NiGe(001) grown on tetragonal HfO2(100) by r2SCAN+rVV10 (remark: this method failed a lab check: work of separation) → work per unit area to separate the interface into two free surfaces 1.48 J/m²
PrOCl(001) grown on SiC2N4(100) by r2SCAN+rVV10 → work per unit area to separate the interface into two free surfaces 0.133 J/m², shortest distance across the interface 2.12 Å, interface dipole potential step ΔV -0.0636 eV
P63/mmc Ru(10-10) on Fm-3m TiC(100) by r2SCAN+rVV10 → work per unit area to separate the interface into two free surfaces 3.76 J/m², shortest distance across the interface 2.00 Å, junction contact potential 0.197 eV
RuO2(100) grown on rhombohedral BaTiO3(11-20) by r2SCAN+rVV10 (remark: this method failed a lab check: work of separation) → work per unit area to separate the interface into two free surfaces 1.56 J/m²
P-6m2 GaSe(0001) on C2/m Lu2Si2O7(110) by r2SCAN+rVV10 → work per unit area to separate the interface into two free surfaces 0.374 J/m², shortest distance across the interface 2.99 Å, interface dipole potential step ΔV -0.429 eV
Pnnm PtGe2(110) on Pm-3m SrTiO3(100) by r2SCAN+rVV10 (remark: this method failed a lab check: work of separation) → work per unit area to separate the interface into two free surfaces 0.78 J/m²
ScN(100) grown on ScVO4(110) by r2SCAN+rVV10 → work per unit area to separate the interface into two free surfaces 1.12 J/m², shortest distance across the interface 1.75 Å, interface dipole potential step ΔV -1.12 eV
LiRhO2(10-14) grown on InGaAs2(100) [zincblende (110)], coincidence cell 2 by r2SCAN+rVV10 → work per unit area to separate the interface into two free surfaces 1.37 J/m², shortest distance across the interface 1.93 Å, interface dipole potential step ΔV -0.357 eV
Cu3Au(100) grown on SrCuAs(10-10) by r2SCAN+rVV10 (remark: this method failed a lab check: work of separation) → work per unit area to separate the interface into two free surfaces 1.94 J/m²
La(001) on TaB(111) (CrB structure) by r2SCAN+rVV10 → reversible work per unit area to separate the interface into two free surfaces 3.02 J/m², metal–substrate work of adhesion Wa (not exceeding 2σ_metal) 1.68 J/m², contact angle θ 0 degrees, interlayer distance at the interface 2.29 Å
Pd(111) grown on Y4C5(010) by r2SCAN+rVV10 → work per unit area to separate the interface into two free surfaces 3.57 J/m², shortest distance across the interface 2.00 Å, junction contact potential 2.25 eV
Pa-3 PdSb2(100) on I41/amd TbVO4(110) by r2SCAN+rVV10 (remark: this method failed a lab check: work of separation) → work per unit area to separate the interface into two free surfaces 0.31 J/m²
Pd2Si(0001) grown on SrN2O6(111) by r2SCAN+rVV10 (remark: this method failed a lab check: work of separation) → work per unit area to separate the interface into two free surfaces 0.43 J/m²
Bi2Se3(0001) grown on MgO(100) by r2SCAN+rVV10 → work per unit area to separate the interface into two free surfaces 0.33 J/m², shortest distance across the interface 3.19 Å, interface dipole potential step ΔV 0.31 eV
ZnTe(110) grown on SrBi2O4(100), coincidence cell 2 by r2SCAN+rVV10 → work per unit area to separate the interface into two free surfaces 0.252 J/m², shortest distance across the interface 1.97 Å, interface dipole potential step ΔV 1.23 eV
ZrGeTe4(010) grown on V2MoO8(010) by r2SCAN+rVV10 → work per unit area to separate the interface into two free surfaces 0.441 J/m², shortest distance across the interface 2.10 Å
NdPt2(110) grown on PrPt2(110) by r2SCAN+rVV10 → work per unit area to separate the interface into two free surfaces 3.82 J/m², shortest distance across the interface 2.74 Å, junction contact potential 0.705 eV
MnTe(10-10) grown on ZrSiO4(100) by r2SCAN+rVV10 → work per unit area to separate the interface into two free surfaces 0.32 J/m², shortest distance across the interface 2.09 Å, interface dipole potential step ΔV 0.59 eV
RbF(100) grown on BaO(100) by r2SCAN+rVV10 → work per unit area to separate the interface into two free surfaces 0.695 J/m², shortest distance across the interface 2.80 Å, interface dipole potential step ΔV -0.726 eV
CuBr(110) grown on AlInP2(100) [zincblende (110)] by r2SCAN+rVV10 → work per unit area to separate the interface into two free surfaces 1.22 J/m², shortest distance across the interface 2.18 Å, interface dipole potential step ΔV -0.340 eV
Zn(0001) on TiSi2(010) (C54 structure) by r2SCAN+rVV10 → reversible work per unit area to separate the interface into two free surfaces 2.04 J/m², contact angle θ 0 degrees, interlayer distance at the interface 1.57 Å
Cr2AlC(0001) grown on ZrSi2(021) by r2SCAN+rVV10 → work per unit area to separate the interface into two free surfaces 4.45 J/m², shortest distance across the interface 2.24 Å, junction contact potential -0.12 eV
HfRu(110) grown on WSe2(0001) by r2SCAN+rVV10 (remark: this method failed a lab check: work of separation) → work per unit area to separate the interface into two free surfaces 1.16 J/m²
Sn(110) grown on YGa2(0001), coincidence cell 4 by r2SCAN+rVV10 → work per unit area to separate the interface into two free surfaces 2.43 J/m², shortest distance across the interface 3.02 Å, junction contact potential 0.843 eV
P63/mmc PtSn(10-10) on Cmcm HfGe2(021) by r2SCAN+rVV10 → work per unit area to separate the interface into two free surfaces 1.41 J/m², shortest distance across the interface 2.62 Å, junction contact potential -0.212 eV
Fdd2 Y3Ge5(010) on P-6m2 MoP(0001) by r2SCAN+rVV10 → work per unit area to separate the interface into two free surfaces 3.37 J/m², shortest distance across the interface 2.54 Å, junction contact potential -0.22 eV
Pm-3m Pd3Sn(110) on F-43m AlAs(110) by r2SCAN+rVV10 (remark: this method failed a lab check: work of separation) → work per unit area to separate the interface into two free surfaces 2.05 J/m²
AgInS2(110) grown on MgGeAs2(110) by r2SCAN+rVV10 → reversible work per unit area to separate the interface into two free surfaces 1.41 J/m², minimum film–substrate interatomic distance 2.30 Å, interfacial dipole shift 0.33 eV
cubic CdS(110) grown on Cu2S(101) by r2SCAN+rVV10 → work per unit area to separate the interface into two free surfaces 0.70 J/m², shortest distance across the interface 2.22 Å, interface dipole potential step ΔV 0.12 eV
Cu(001)/NaTaO3(001) (orthorhombic perovskite type) interface by r2SCAN+rVV10 (remark: this method failed a lab check: a work of adhesion's change between two substrates) → reversible work per unit area to separate the interface into two free surfaces 0.92 J/m², metal–substrate work of adhesion Wa (not exceeding 2σ_metal) 0.92 J/m², contact angle θ 123 degrees
Fm-3m Pt(110) on Cmcm DyCl3(010) by r2SCAN+rVV10 (remark: this method failed a lab check: work of separation) → work per unit area to separate the interface into two free surfaces 0.526 J/m²
Fm-3m LaSe(100) on R-3m BaSiF6(10-10) by r2SCAN+rVV10 (remark: this method failed a lab check: work of separation) → work per unit area to separate the interface into two free surfaces 0.320 J/m²